DFT results

[r2SCAN] GaAlS₃ (gallium aluminum sulfide) (Cc): unit-cell volume (20 atoms) = 438.2 Å³